With r2SCAN+rVV10, we obtain for orthorhombic KCuO2(110) on a trigonal HfS2(0001) substrate a work of separation per unit area of 0.25 J m-2, a minimum distance across the interface d_min of 3.19 Å and an interface dipole potential of -1.27 eV.
With r2SCAN+rVV10, we obtain for tetragonal SnO(001) on a bixbyite Lu2O3(100) substrate a work of separation per unit area of 0.76 J m-2, a minimum distance across the interface d_min of 2.09 Å and an interface dipole potential of 0.79 eV.
With r2SCAN+rVV10, we obtain for cubic GeTe(110) on a tetragonal Bi2O2Se(103) substrate a work of separation per unit area of 0.581 J m-2, a minimum distance across the interface d_min of 1.91 Å and an interface dipole potential of 0.718 eV.
Calculations on InSe(0001) [P-6m2] on a tetragonal La2O2Te(101) substrate with r2SCAN+rVV10 yield a work of separation per unit area of 0.356 J m-2, a minimum distance across the interface d_min of 3.30 Å and an interface dipole potential of 1.25 eV.
Calculations on tetragonal AuI(001) on a tetragonal BaSe3(100) substrate with r2SCAN+rVV10 yield a work of separation per unit area of 0.230 J m-2, a minimum distance across the interface d_min of 3.46 Å and an interface dipole potential of -0.347 eV.
With r2SCAN+rVV10, we obtain for Fm-3m BaS(100) on Fm-3m SrS(100) a work of separation per unit area of 0.334 J m-2, a minimum distance across the interface d_min of 3.37 Å and an interface dipole potential of -0.0539 eV.
With r2SCAN+rVV10, we obtain for P-3m1 Ni2In3(0001) on Pm-3n Nb3Au(111) a work of separation per unit area of 3.33 J m-2, a minimum distance across the interface d_min of 2.84 Å and a Φ(Ni2In3) − Φ(Nb3Au) of 0.27 eV.
With r2SCAN+rVV10, we obtain for rhombohedral Bi(01-12) on a CuAu-type NbIr(101) substrate, fit 4 a work of separation per unit area of 2.03 J m-2, a minimum distance across the interface d_min of 2.82 Å and a Φ(Bi) − Φ(NbIr) of -0.229 eV.
With r2SCAN+rVV10, we obtain for Pm-3m HfRu(111) on P63/mcm Sc5Ge3(0001) a work of separation per unit area of 4.54 J m-2, a minimum distance across the interface d_min of 2.56 Å and a Φ(HfRu) − Φ(Sc5Ge3) of 1.76 eV.
Calculations on CuZn(110) on Li2SiO3(100) (lithium metasilicate structure) with r2SCAN+rVV10 (remark: this method failed a lab check: a work of adhesion's change between two substrates) yield an interface separation energy of 0.47 J m-2, a work of adhesion (limited to the metal's work of cohesion) of 0.47 J m-2 and a θ_c of 135 degrees.
Calculations on orthorhombic NiGe(001) on a kesterite-type Cu2ZnSnS4(100) substrate with r2SCAN+rVV10 (remark: this method failed a lab check: work of separation) yield a work of separation per unit area of 1.28 J m-2.
With r2SCAN+rVV10, we obtain for rhombohedral RbDyS2(10-14) on a ferroelectric orthorhombic HfO2(110) substrate a work of separation per unit area of 1.01 J m-2, a minimum distance across the interface d_min of 2.15 Å and an interface dipole potential of 0.24 eV.
With r2SCAN+rVV10, we obtain for fcc Cu(100) on a CsCl-type TbMg(100) substrate a work of separation per unit area of 2.71 J m-2, a minimum distance across the interface d_min of 2.59 Å and a Φ(Cu) − Φ(TbMg) of 1.66 eV.
With r2SCAN+rVV10, we obtain for orthorhombic CuSe2(010) on an α-CaF2(111) substrate (remark: this method failed a lab check: work of separation) a work of separation per unit area of 0.24 J m-2.
With r2SCAN+rVV10, we obtain for cubic InP(110) on an orthorhombic Ag2O3(010) substrate a work of separation per unit area of 5.26 J m-2, a minimum distance across the interface d_min of 1.51 Å and an interface dipole potential of -0.949 eV.
With r2SCAN+rVV10, we obtain for P63/mmc BaNiO3(10-10) on Fm-3m CaO(100), fit 2 a work of separation per unit area of 0.544 J m-2, a minimum distance across the interface d_min of 2.68 Å and an interface dipole potential of -0.825 eV.
Calculations on Cmcm NiB(010) on Cmcm NbB(010) with r2SCAN+rVV10 yield a work of separation per unit area of 4.41 J m-2, a minimum distance across the interface d_min of 2.07 Å and a Φ(NiB) − Φ(NbB) of 1.09 eV.
Calculations on cubic BaS(100) on a monoclinic Ga2Se3(010) substrate with r2SCAN+rVV10 yield a work of separation per unit area of 0.55 J m-2, a minimum distance across the interface d_min of 2.24 Å and an interface dipole potential of -1.71 eV.
With r2SCAN+rVV10, we obtain for hexagonal InN(10-10) on an orthorhombic GeS(100) substrate a work of separation per unit area of 1.21 J m-2, a minimum distance across the interface d_min of 1.92 Å and an interface dipole potential of -0.21 eV.
Calculations on the Ni(111)/CaMoO4(001) interface with r2SCAN+rVV10 (remark: this method failed a lab check: a work of adhesion's change between two substrates) yield an interface separation energy of 0.92 J m-2, a work of adhesion (limited to the metal's work of cohesion) of 0.92 J m-2 and a θ_c of 129 degrees.
With r2SCAN+rVV10, we obtain for hexagonal Cr2AlC(0001) on an orthorhombic Ti6Ge5(110) substrate a work of separation per unit area of 4.68 J m-2, a minimum distance across the interface d_min of 2.30 Å and a Φ(Cr2AlC) − Φ(Ti6Ge5) of 0.164 eV.
With r2SCAN+rVV10, we obtain for Pm-3m BaMoO3(100) on Pnma Ca2Si(001) (remark: this method failed a lab check: work of separation) a work of separation per unit area of 2.23 J m-2.
Calculations on Sb(0001) on Ta2C(01−11) (anti-CdI2 structure) with r2SCAN+rVV10 yield an interface separation energy of 1.41 J m-2, a θ_c of 0 degrees and an interfacial spacing d of 2.31 Å.
Calculations on cubic ScB12(111) on a rhombohedral Bi2Se3(0001) substrate with r2SCAN+rVV10 (remark: this method failed a lab check: work of separation) yield a work of separation per unit area of 0.94 J m-2.
With r2SCAN+rVV10, we obtain for P63/mmc Hf2S(0001) on R-3 CaPdF6(01-12) (remark: this method failed a lab check: work of separation) a work of separation per unit area of 8.09 J m-2.
Calculations on P-6m2 ZrTe(10-11) on P4/nmm LaOF(101) with r2SCAN+rVV10 (remark: this method failed a lab check: work of separation) yield a work of separation per unit area of 1.20 J m-2.
With r2SCAN+rVV10, we obtain for hexagonal WSe2(0001) on a cubic ZnGa2O4(111) substrate a work of separation per unit area of 0.762 J m-2, a minimum distance across the interface d_min of 2.35 Å and an interface dipole potential of -0.906 eV.
With r2SCAN+rVV10, we obtain for the Pd(001)/PbWO4(101) interface (remark: this method failed a lab check: a work of adhesion's change between two substrates) an interface separation energy of 0.94 J m-2, a work of adhesion (limited to the metal's work of cohesion) of 0.94 J m-2 and a θ_c of 124 degrees.
With r2SCAN+rVV10, we obtain for Pbam PbZrO3(001) on F-43m GaSb(100) a work of separation per unit area of 1.13 J m-2, a minimum distance across the interface d_min of 1.87 Å and an interface dipole potential of -1.22 eV.
Calculations on chalcopyrite CuAlTe2(110) on an orthorhombic BiInO3(010) substrate with r2SCAN+rVV10 yield a work of separation per unit area of 1.28 J m-2, a minimum distance across the interface d_min of 1.77 Å and an interface dipole potential of 0.94 eV.
Calculations on Fm-3m ZrC(100) on P21/c La2SiO5(10-1) with r2SCAN+rVV10 (remark: this method failed a lab check: work of separation) yield a work of separation per unit area of 0.971 J m-2.
Calculations on body-centered cubic W(100) on a tetragonal HfSiS(001) substrate with r2SCAN+rVV10 yield a work of separation per unit area of 2.54 J m-2, a minimum distance across the interface d_min of 2.33 Å and a Φ(W) − Φ(HfSiS) of -0.37 eV.